We ran DFT (r2SCAN) on In$_{3}$PdRh$_{2}$ (P4/mmm, tetragonal) and found that its energy above the ground-state hull is 9 meV per atom, its cohesive energy of the solid is 4.22 eV/atom, its density of states at the Fermi energy is 0.41 per eV per atom, its band-structure Sommerfeld coefficient γ$_{band}$ is 5.76 mJ/(mol K²) and its D$_{calc}$ is 10.83 g/cm³. We ran r²SCAN+rVV10 on Np$_{3}$PaCs$_{4}$S$_{12}$ (Im$\bar{3}$m, cubic) and found that its energy above the ground-state hull is 56 meV per atom, its cohesive energy of the solid is 4.70 eV/atom, its density of states at the Fermi energy is 0.21 per eV per atom, its band-structure Sommerfeld coefficient γ$_{band}$ is 10.0 mJ/(mol K²), its D$_{calc}$ is 5.40 g/cm³ and its SOC-corrected formation energy is -1.626 eV/atom. We ran r²SCAN+rVV10 on BiCa$_{2}$Sr$_{2}$SbO (I4mm, tetragonal) and found that its vibrational contribution to the entropy at 50 K is 34.3 J/(mol K), its vibrational contribution to the entropy at 100 K is 99.4 J/(mol K), its vibrational contribution to the entropy at 200 K is 196.0 J/(mol K), its vibrational contribution to the entropy at 298 K is 260.4 J/(mol K), its vibrational contribution to the entropy at 600 K is 378.7 J/(mol K) and its vibrational contribution to the entropy at 1000 K is 466.9 J/(mol K). When CoCaGe (P4/nmm, tetragonal) (external pressure of 6 GPa) is calculated with PBEsol+DMFT, the Sommerfeld coefficient γ is 5.676 mJ/(mol K²).